Simulation summary

compound	symmetry	functional	remark	result	measured
NaRuO(AsO4)	#15	r2SCAN	-	energy above hull (E_hull) 0.0 meV per atom; cohesion energy 4.53 eV atom⁻¹; mass density 4.85 g/cm^3	-
NiGa2S4	P-3m1	r2SCAN+rVV10	-	energy above hull (E_hull) 0.0 meV per atom; mass density 3.99 g/cm^3	-
Rb2NaPuBr6	#14	r2SCAN+rVV10	-	energy above hull (E_hull) 22 meV per atom; cohesion energy 3.50 eV atom⁻¹; mass density 4.41 g/cm^3; formation energy with SOC -1.947 eV atom⁻¹	-
K2ZnP2O7	#136	r2SCAN	-	energy above hull (E_hull) 0.0 meV per atom; cohesion energy 4.87 eV atom⁻¹; mass density 3.02 g/cm^3	-
Li2HgMnBr6	#146	r2SCAN+U+rVV10	-	energy above hull (E_hull) 36 meV per atom; mass density 4.99 g/cm^3; formation energy with SOC -1.193 eV atom⁻¹	-
Sr5CaS6	#12	r2SCAN+rVV10	-	energy above hull (E_hull) 10 meV per atom; cohesion energy 5.01 eV atom⁻¹; mass density 3.50 g/cm^3	-
Cr3Cl5F	#65	r2SCAN+U+rVV10	-	energy above hull (E_hull) 54 meV per atom; mass density 3.03 g/cm^3	-
CaScGaS4	Imma	r2SCAN	-	energy above hull (E_hull) 102 meV per atom; cohesion energy 4.66 eV atom⁻¹; mass density 3.07 g/cm^3	-
MgVF6	#12	r2SCAN+U	-	energy above hull (E_hull) 0.0 meV per atom; mass density 3.02 g/cm^3	-
CsInTe2	#15	r2SCAN+rVV10	-	energy above hull (E_hull) 0.0 meV per atom; cohesion energy 3.02 eV atom⁻¹; mass density 4.87 g/cm^3; formation energy with SOC -0.913 eV atom⁻¹	-
SrCoTeO6	#5	r2SCAN+U	-	energy above hull (E_hull) 2 meV per atom; mass density 5.15 g/cm^3; formation energy with SOC -1.704 eV atom⁻¹	-
NaBa2Cu3O6	#69	r2SCAN	-	energy above hull (E_hull) 0.0 meV per atom; cohesion energy 4.49 eV atom⁻¹; mass density 5.63 g/cm^3	-
TlCu2Br8	#2	r2SCAN+rVV10	-	energy above hull (E_hull) 64 meV per atom; cohesion energy 2.42 eV atom⁻¹; mass density 5.12 g/cm^3; formation energy with SOC -0.368 eV atom⁻¹	-
Cs5NaCl6	#12	r2SCAN+rVV10	-	energy above hull (E_hull) 73 meV per atom; cohesion energy 3.31 eV atom⁻¹; mass density 3.31 g/cm^3	-
YbCN2	#62	r2SCAN	-	energy above hull (E_hull) 9 meV per atom; cohesion energy 5.76 eV atom⁻¹; mass density 6.43 g/cm^3; formation energy with SOC -0.939 eV atom⁻¹	-
LaCrSbO6	#9	r2SCAN+U	-	energy above hull (E_hull) 22 meV per atom; mass density 5.65 g/cm^3; formation energy with SOC -2.463 eV atom⁻¹	-
Zn2Ti2SnO7	Cmcm	r2SCAN	-	energy above hull (E_hull) 112 meV per atom; cohesion energy 5.30 eV atom⁻¹; mass density 4.65 g/cm^3; formation energy with SOC -2.339 eV atom⁻¹	-
C28H26CuN4O6	#2	r2SCAN+rVV10	-	energy above hull (E_hull) 180 meV per atom; cohesion energy 5.10 eV atom⁻¹; mass density 1.60 g/cm^3	-
K10SrSn12	#217	r2SCAN	-	energy above hull (E_hull) 0.0 meV per atom; cohesion energy 2.57 eV atom⁻¹; mass density 3.57 g/cm^3; formation energy with SOC -0.417 eV atom⁻¹	-
Tl2MnSnSe4	I-42m	r2SCAN+rVV10	-	energy above hull (E_hull) 0.0 meV per atom; cohesion energy 3.41 eV atom⁻¹; mass density 6.85 g/cm^3; formation energy with SOC -0.562 eV atom⁻¹	-
CsScSnBr6	#149	r2SCAN+rVV10	-	energy above hull (E_hull) 60 meV per atom; cohesion energy 3.51 eV atom⁻¹; mass density 3.58 g/cm^3; formation energy with SOC -1.579 eV atom⁻¹	-
CoMn2O6	#162	r2SCAN+U+rVV10	-	energy above hull (E_hull) 124 meV per atom; mass density 4.75 g/cm^3	-
CaAg2PdF6	C2/m	r2SCAN	-	energy above hull (E_hull) 72 meV per atom; cohesion energy 3.82 eV atom⁻¹; mass density 5.42 g/cm^3	-
1T-Gd2CCl2	-	r2SCAN+rVV10	-	energy above hull (E_hull) 13 meV per atom; cohesion energy 5.55 eV atom⁻¹; mass density 5.88 g/cm^3	-
Tb(IO3)3	#14	r2SCAN	4f levels left out	energy above hull (E_hull) 0.0 meV per atom; mass density 5.74 g/cm^3; formation energy with SOC -1.054 eV atom⁻¹	Tb(IO3)3 (phase not stated): density = 5.75 g/cm³ (calculated X-ray density), formation enthalpy = -326 kcal/mol (298 K)
C4H7BrINS2	#9	r2SCAN+rVV10	-	energy above hull (E_hull) 165 meV per atom; cohesion energy 3.94 eV atom⁻¹; mass density 2.57 g/cm^3; formation energy with SOC -0.119 eV atom⁻¹	-
Na3Rh3TiS8	#166	r2SCAN	-	energy above hull (E_hull) 35 meV per atom; cohesion energy 4.22 eV atom⁻¹; mass density 4.01 g/cm^3	-
C22H24N2O18	P-1	r2SCAN+rVV10	-	energy above hull (E_hull) 124 meV per atom; cohesion energy 5.01 eV atom⁻¹; mass density 1.74 g/cm^3	-
NaTlZnCl4	#11	r2SCAN+rVV10	-	energy above hull (E_hull) 20 meV per atom; cohesion energy 3.06 eV atom⁻¹; mass density 3.99 g/cm^3; formation energy with SOC -1.544 eV atom⁻¹	-
C4H9NO3	#19	r2SCAN+rVV10	-	energy above hull (E_hull) 108 meV per atom; cohesion energy 4.38 eV atom⁻¹; mass density 1.54 g/cm^3	-
TlAsO3	#148	r2SCAN+rVV10	-	energy above hull (E_hull) 0.0 meV per atom; cohesion energy 4.08 eV atom⁻¹; mass density 6.99 g/cm^3; formation energy with SOC -1.258 eV atom⁻¹	-
SrYAg	I4mm	r2SCAN	-	energy above hull (E_hull) 101 meV per atom; cohesion energy 3.04 eV atom⁻¹; mass density 4.92 g/cm^3	-